With r2SCAN, we obtain for MgO₁₀Pd₂Zn₇ in P4̄m2 (temperature: 300, grain: 20) a c-axis lattice thermal conductivity at 300 K from the Boltzmann transport equation with r2SCAN of 12.40 W/m·K.

Calculations on Ir8PdZnB6 in Pmmm with r2SCAN yield an imaginary dielectric function ε2 (interband only) at 0.5 eV of 51, an imaginary dielectric function ε2 (interband only) at 0.75 eV of 35, an imaginary dielectric function ε2 (interband only) at 1 eV of 24, an imaginary dielectric function ε2 (interband only) at 1.25 eV of 20, an imaginary dielectric function ε2 (interband only) at 1.5 eV of 16 and an imaginary dielectric function ε2 (interband only) at 2 eV of 15.

Calculations on B₂Bi₄O₉ in P2₁/c with r2SCAN yield a mean net atomic charge of Bi from Bader analysis of 1.99 e, a mean net atomic charge of B from Bader analysis of 2.40 e and a mean net atomic charge of O from Bader analysis of -1.42 e.

Calculations on Ni on Sr's site in cubic SrTiO3 in Pm-3m with r2SCAN with HSE06 band edges (remark: The perfect crystal gains by a distortion that a defect or a carrier set off in another calculation, so it is probably unstable at 0 K, and these numbers are for the undistorted form) yield a no-phonon line energy for electron trapping by the defect in charge state +1 of 1.74 eV and a lattice reorganization energy λ (e⁻ capture, initial q = +1) of 1.66 eV.